| compound | symmetry | functional | remark | formation energy [eV/atom] |
|---|---|---|---|---|
| Ac2ZrSe5 | Pnma | r²SCAN | - | -2.10 |
| tetragonal TiPtCoAl | No. 99 | PBEsol | - | -0.71 |
| Rb2ZnSiS4 | C2 | HSE06 | - | -1.16 |
| trigonal GaBPSb | No. 156 | LDA | - | -0.03 |
| monoclinic Cu<sub>2</sub>SnHfO<sub>4</sub> | No. 8 | MACE-MPA-0 (machine-learned potential) | doubtful: it includes the strain energy of another functional's geometry | -1.63 |
| SiCH2Br2 | Cc | r²SCAN+rVV10 | - | -0.51 |
| rhombohedral Ge<sub>3</sub>As<sub>2</sub>Te<sub>3</sub> | No. 160 | r²SCAN | - | 0.01 |
| MnPa2O6 | C2/c | r²SCAN | - | -3.46 |
| orthorhombic Lu<sub>2</sub>MgTiO<sub>6</sub> | No. 73 | r²SCANh | - | -3.50 |
| trigonal Co<sub>2</sub>CrO<sub>6</sub> | No. 162 | r²SCAN | - | -1.29 |
| tetragonal Mn<sub>5</sub>CoGa<sub>2</sub> | No. 122 | r²SCAN | - | -0.17 |
| rosiaite (PbSb<sub>2</sub>O<sub>6</sub>) | - | r²SCAN | - | -1.55 |